Computed values

Calculations on Ca3GeN3 [R-3] with r2SCAN yield an atomic volume of 16.1 Å^3/atom.

With r2SCAN+rVV10 with HSE06 band edges, we obtain for C vacancy in C22H8F8 [P-1] (site 2i at 0.37 0.57 0.68) an E_ZPL (hole capture, initial charge -1) of 2.79 eV and a Franck-Condon shift d_FC for capture of a hole by a center of charge -1 of 2.07 eV.

Calculations on NbRu5Si4 [P4/mmm, No. 123] with r2SCAN yield an interband contribution to ε_2 at 3 eV of 19 and an interband contribution to ε_2 at 5 eV of 10.

With r2SCAN, we obtain for MnNi6Zn2 [Fmmm] an electric field gradient (EFG) V_zz at manganese nuclei of -2.16 ×10²¹ V/m², an EFG asymmetry (Mn) of 0.14, an abs(C_Q) for Mn of 17.2 MHz, a highest Mn NQR frequency of 5.14 MHz, an electric field gradient (EFG) V_zz at zinc nuclei of -1.27 ×10²¹ V/m² and an EFG asymmetry (Zn) of 0.04.